## RhMoV2 [No. 123]
r²SCAN results
reflectivity at 450 nm: 59 %
reflectivity at 550 nm: 63 %
reflectivity at 633 nm: 67 %
reflectivity at 650 nm: 68 %

## Zn16NiSc2 [No. 160]
r²SCAN results
reflectivity at 450 nm: 57 %
reflectivity at 550 nm: 54 %
reflectivity at 633 nm: 55 %
reflectivity at 650 nm: 55 %

## Y10Ge3Sb3 [No. 189]
r²SCAN results
reflectivity at 450 nm: 43 %
reflectivity at 550 nm: 40 %
reflectivity at 633 nm: 45 %
reflectivity at 650 nm: 45 %

## Pd3BaS4 [No. 223]
r²SCAN results
reflectivity at 450 nm: 39 %
reflectivity at 550 nm: 41 %
reflectivity at 633 nm: 39 %
reflectivity at 650 nm: 38 %